First-principles data

According to r2SCAN shifted to the HSE06 gap, BaBiF6 (R-3m) has a calculated onset–gap separation (E_onset − E_gap) of 0.34 eV, a direct-transition absorption onset at α = 10 × 10⁴ cm⁻¹ of 1.59 eV, an absorption coefficient at 589 nm from direct transitions of 0.00 per μm and a photovoltaic efficiency limit of a 0.5 μm film from direct optical transitions of 7.9 %.
At the r2SCAN shifted to the HSE06 gap level, NaBi2IrO6 (P2_1/c) shows a calculated onset–gap separation (E_onset − E_gap) of 0.12 eV, a direct-transition absorption onset at α = 10 × 10⁴ cm⁻¹ of 1.59 eV, an absorption coefficient at 589 nm from direct transitions of 32 per μm and a photovoltaic efficiency limit of a 0.5 μm film from direct optical transitions of 28.3 %.
At the r2SCAN+rVV10 shifted to the HSE06 gap level, ScPuBr5 (P21/m) shows a calculated onset–gap separation (E_onset − E_gap) of 0.01 eV, a direct-transition absorption onset at α = 10 × 10⁴ cm⁻¹ of 0.49 eV, an absorption coefficient at 589 nm from direct transitions of 3.3 per μm and a photovoltaic efficiency limit of a 0.5 μm film from direct optical transitions of 9.6 %.
According to r2SCAN+rVV10 shifted to the HSE06 gap, Ba5In4Sb6 (Pmmn) has a calculated onset–gap separation (E_onset − E_gap) of 0.34 eV, a direct-transition absorption onset at α = 10 × 10⁴ cm⁻¹ of 1.67 eV, an absorption coefficient at 589 nm from direct transitions of 32 per μm and a photovoltaic efficiency limit of a 0.5 μm film from direct optical transitions of 19.6 %.
At the r2SCAN shifted to the HSE06 gap level, InSiP3 (Pnma) shows a calculated onset–gap separation (E_onset − E_gap) of 1.02 eV, a direct-transition absorption onset at α = 10 × 10⁴ cm⁻¹ of 2.11 eV, an absorption coefficient at 589 nm from direct transitions of 9.9 per μm and a photovoltaic efficiency limit of a 0.5 μm film from direct optical transitions of 7.4 %.
According to r2SCAN shifted to the HSE06 gap, Sr2PdRhO6 (C2/m) has a calculated onset–gap separation (E_onset − E_gap) of 0.32 eV, a direct-transition absorption onset at α = 10 × 10⁴ cm⁻¹ of 1.46 eV, an absorption coefficient at 589 nm from direct transitions of 59 per μm and a photovoltaic efficiency limit of a 0.5 μm film from direct optical transitions of 23.4 %.
At the r2SCAN+rVV10 shifted to the HSE06 gap level, K3NdAc2Te6 (C2/m) (remark: 4f levels left out) shows a calculated onset–gap separation (E_onset − E_gap) of 0.51 eV, a direct-transition absorption onset at α = 10 × 10⁴ cm⁻¹ of 2.91 eV, an absorption coefficient at 589 nm from direct transitions of 0.00 per μm and a photovoltaic efficiency limit of a 0.5 μm film from direct optical transitions of 7.5 %.
At the r2SCAN+rVV10 shifted to the HSE06 gap level, Li2NpTe3 (C2/m) shows a calculated onset–gap separation (E_onset − E_gap) of 0.12 eV, a direct-transition absorption onset at α = 10 × 10⁴ cm⁻¹ of 1.69 eV, an absorption coefficient at 589 nm from direct transitions of 27 per μm and a photovoltaic efficiency limit of a 0.5 μm film from direct optical transitions of 28.8 %.
According to r2SCAN+rVV10 shifted to the HSE06 gap, Rb2CaThTe4 (P2/m) has a calculated onset–gap separation (E_onset − E_gap) of 0.68 eV, a direct-transition absorption onset at α = 10 × 10⁴ cm⁻¹ of 2.88 eV, an absorption coefficient at 589 nm from direct transitions of 0.049 per μm and a photovoltaic efficiency limit of a 0.5 μm film from direct optical transitions of 9.5 %.
According to r2SCAN shifted to the HSE06 gap, Na2MnN2 (Ibam) has a calculated onset–gap separation (E_onset − E_gap) of 0.64 eV, a direct-transition absorption onset at α = 10 × 10⁴ cm⁻¹ of 2.81 eV, an absorption coefficient at 589 nm from direct transitions of 0.00 per μm and a photovoltaic efficiency limit of a 0.5 μm film from direct optical transitions of 7.3 %.
According to r2SCAN+rVV10 shifted to the HSE06 gap, PdSiSeS2 (C2/m) has a calculated onset–gap separation (E_onset − E_gap) of 0.29 eV, a direct-transition absorption onset at α = 10 × 10⁴ cm⁻¹ of 2.74 eV, an absorption coefficient at 589 nm from direct transitions of 0.00 per μm and a photovoltaic efficiency limit of a 0.5 μm film from direct optical transitions of 10.7 %.
According to r2SCAN shifted to the HSE06 gap, YZn3As3 (P6_3/mmc) has a calculated onset–gap separation (E_onset − E_gap) of 1.06 eV, a direct-transition absorption onset at α = 10 × 10⁴ cm⁻¹ of 2.21 eV, an absorption coefficient at 589 nm from direct transitions of 6.8 per μm and a photovoltaic efficiency limit of a 0.5 μm film from direct optical transitions of 8.0 %.
According to r2SCAN+rVV10 shifted to the HSE06 gap, K2PbS2 (P2_1/c) has a calculated onset–gap separation (E_onset − E_gap) of 0.50 eV, a direct-transition absorption onset at α = 10 × 10⁴ cm⁻¹ of 3.00 eV, an absorption coefficient at 589 nm from direct transitions of 0.047 per μm and a photovoltaic efficiency limit of a 0.5 μm film from direct optical transitions of 11.0 %.
At the r2SCAN+rVV10 shifted to the HSE06 gap level, Na3PaSe4 (Cmmm) shows a calculated onset–gap separation (E_onset − E_gap) of 0.21 eV, a direct-transition absorption onset at α = 10 × 10⁴ cm⁻¹ of 2.62 eV, an absorption coefficient at 589 nm from direct transitions of 0.00 per μm and a photovoltaic efficiency limit of a 0.5 μm film from direct optical transitions of 12.2 %.
According to r2SCAN+U shifted to the HSE06 gap, YCrO4 (I4_1/a) has a calculated onset–gap separation (E_onset − E_gap) of 0.42 eV, a direct-transition absorption onset at α = 10 × 10⁴ cm⁻¹ of 4.10 eV, an absorption coefficient at 589 nm from direct transitions of 0.00 per μm and a photovoltaic efficiency limit of a 0.5 μm film from direct optical transitions of 6.2 %.
At the r2SCAN shifted to the HSE06 gap level, Ba5Ru2O10 (C222_1) shows a calculated onset–gap separation (E_onset − E_gap) of 0.12 eV, a direct-transition absorption onset at α = 10 × 10⁴ cm⁻¹ of 2.86 eV, an absorption coefficient at 589 nm from direct transitions of 0.00 per μm and a photovoltaic efficiency limit of a 0.5 μm film from direct optical transitions of 8.6 %.
At the r2SCAN+U+rVV10 shifted to the HSE06 gap level, TlFeO2Br2 (Pmm2) shows a calculated onset–gap separation (E_onset − E_gap) of 0.33 eV, a direct-transition absorption onset at α = 10 × 10⁴ cm⁻¹ of 2.96 eV, an absorption coefficient at 589 nm from direct transitions of 0.00 per μm and a photovoltaic efficiency limit of a 0.5 μm film from direct optical transitions of 7.3 %.
According to r2SCAN+rVV10 shifted to the HSE06 gap, Tl2BiInBr6 (R3) has a calculated onset–gap separation (E_onset − E_gap) of 0.14 eV, a direct-transition absorption onset at α = 10 × 10⁴ cm⁻¹ of 2.89 eV, an absorption coefficient at 589 nm from direct transitions of 0.00 per μm and a photovoltaic efficiency limit of a 0.5 μm film from direct optical transitions of 8.7 %.
At the r2SCAN+rVV10 shifted to the HSE06 gap level, Tl2HfI5Cl (I4mm) shows a calculated onset–gap separation (E_onset − E_gap) of 0.40 eV, a direct-transition absorption onset at α = 10 × 10⁴ cm⁻¹ of 3.33 eV, an absorption coefficient at 589 nm from direct transitions of 0.00 per μm and a photovoltaic efficiency limit of a 0.5 μm film from direct optical transitions of 5.3 %.
At the r2SCAN shifted to the HSE06 gap level, PuSbO4(OH)2 (P-1) shows a calculated onset–gap separation (E_onset − E_gap) of 0.32 eV, a direct-transition absorption onset at α = 10 × 10⁴ cm⁻¹ of 3.88 eV, an absorption coefficient at 589 nm from direct transitions of 0.00 per μm and a photovoltaic efficiency limit of a 0.5 μm film from direct optical transitions of 6.8 %.
At the r2SCAN shifted to the HSE06 gap level, BaSr3Sn2 (Pmc21) shows a calculated onset–gap separation (E_onset − E_gap) of 0.04 eV, a direct-transition absorption onset at α = 10 × 10⁴ cm⁻¹ of 1.43 eV, an absorption coefficient at 589 nm from direct transitions of 59 per μm and a photovoltaic efficiency limit of a 0.5 μm film from direct optical transitions of 17.9 %.
According to r2SCAN+rVV10 shifted to the HSE06 gap, Rb3NiO2 (P4_2/mnm) has a calculated onset–gap separation (E_onset − E_gap) of 0.96 eV, a direct-transition absorption onset at α = 10 × 10⁴ cm⁻¹ of 4.30 eV, an absorption coefficient at 589 nm from direct transitions of 0.00 per μm and a photovoltaic efficiency limit of a 0.5 μm film from direct optical transitions of 1.8 %.
At the r2SCAN+rVV10 shifted to the HSE06 gap level, CsNaAg2Se2 (P-3m1) shows a calculated onset–gap separation (E_onset − E_gap) of 0.02 eV, a direct-transition absorption onset at α = 10 × 10⁴ cm⁻¹ of 2.38 eV, an absorption coefficient at 589 nm from direct transitions of 6.2 per μm and a photovoltaic efficiency limit of a 0.5 μm film from direct optical transitions of 32.2 %.
According to r2SCAN shifted to the HSE06 gap, Li2Cd2SbP (R3m) has a calculated onset–gap separation (E_onset − E_gap) of 0.12 eV, a direct-transition absorption onset at α = 10 × 10⁴ cm⁻¹ of 2.19 eV, an absorption coefficient at 589 nm from direct transitions of 8.1 per μm and a photovoltaic efficiency limit of a 0.5 μm film from direct optical transitions of 7.6 %.
At the r2SCAN+rVV10 shifted to the HSE06 gap level, TlIn3Br4 (Cmmm) shows a calculated onset–gap separation (E_onset − E_gap) of 0.06 eV, a direct-transition absorption onset at α = 10 × 10⁴ cm⁻¹ of 2.83 eV, an absorption coefficient at 589 nm from direct transitions of 3.6 per μm and a photovoltaic efficiency limit of a 0.5 μm film from direct optical transitions of 26.9 %.
At the r2SCAN+rVV10 shifted to the HSE06 gap level, Sn2Se3 (Pnma) shows a calculated onset–gap separation (E_onset − E_gap) of 0.23 eV, a direct-transition absorption onset at α = 10 × 10⁴ cm⁻¹ of 1.87 eV, an absorption coefficient at 589 nm from direct transitions of 17 per μm and a photovoltaic efficiency limit of a 0.5 μm film from direct optical transitions of 17.4 %.
At the r2SCAN shifted to the HSE06 gap level, ThCN (C2/m) shows a calculated onset–gap separation (E_onset − E_gap) of 0.70 eV, a direct-transition absorption onset at α = 10 × 10⁴ cm⁻¹ of 3.93 eV, an absorption coefficient at 589 nm from direct transitions of 0.00 per μm and a photovoltaic efficiency limit of a 0.5 μm film from direct optical transitions of 3.0 %.
At the r2SCAN+rVV10 shifted to the HSE06 gap level, RbAgAu2S2 (C2/m) shows a calculated onset–gap separation (E_onset − E_gap) of 0.41 eV, a direct-transition absorption onset at α = 10 × 10⁴ cm⁻¹ of 3.15 eV, an absorption coefficient at 589 nm from direct transitions of 0.00 per μm and a photovoltaic efficiency limit of a 0.5 μm film from direct optical transitions of 8.5 %.
According to r2SCAN+U shifted to the HSE06 gap, AlTiV2O6 (R3) has a calculated onset–gap separation (E_onset − E_gap) of 0.03 eV, a direct-transition absorption onset at α = 10 × 10⁴ cm⁻¹ of 1.52 eV, an absorption coefficient at 589 nm from direct transitions of 38 per μm and a photovoltaic efficiency limit of a 0.5 μm film from direct optical transitions of 32.5 %.
According to r2SCAN+rVV10 shifted to the HSE06 gap, Y3ScTe6 (R-3) has a calculated onset–gap separation (E_onset − E_gap) of 0.05 eV, a direct-transition absorption onset at α = 10 × 10⁴ cm⁻¹ of 2.49 eV, an absorption coefficient at 589 nm from direct transitions of 0.00 per μm and a photovoltaic efficiency limit of a 0.5 μm film from direct optical transitions of 18.8 %.
According to r2SCAN shifted to the HSE06 gap, CrTiVSe4 (Cm) has a calculated onset–gap separation (E_onset − E_gap) of 0.20 eV, a direct-transition absorption onset at α = 10 × 10⁴ cm⁻¹ of 1.40 eV, an absorption coefficient at 589 nm from direct transitions of 25 per μm and a photovoltaic efficiency limit of a 0.5 μm film from direct optical transitions of 27.3 %.
At the r2SCAN+rVV10 shifted to the HSE06 gap level, chalcopyrite InAlAs2 (I-42d) shows a calculated onset–gap separation (E_onset − E_gap) of 0.06 eV, a direct-transition absorption onset at α = 10 × 10⁴ cm⁻¹ of 2.82 eV, an absorption coefficient at 589 nm from direct transitions of 3.6 per μm and a photovoltaic efficiency limit of a 0.5 μm film from direct optical transitions of 26.9 %.